Formula, Symmetry, System, Method, Result
CsLiSO₄, Pnma, CB electrons, r2SCAN + SOC, highest power factor over relaxation time (300 K) 3.0 ×10¹⁰ W/(m K² s); highest power factor over relaxation time (600 K) 8.2 ×10¹⁰ W/(m K² s); highest power factor over relaxation time (900 K) 15 ×10¹⁰ W/(m K² s)
LaAu₄Ga₄, P4₂/nmc, -, DFT-r2SCAN, plasma frequency 4.45 eV; rms Fermi velocity 6.20 ×10⁵ m/s; resistivity times mean free path 16.4 ×10⁻¹⁶ Ω m²; lowest plasma frequency 3.79 eV; highest plasma frequency 4.75 eV; resistivity times mean free path along best axis 14.2 ×10⁻¹⁶ Ω m²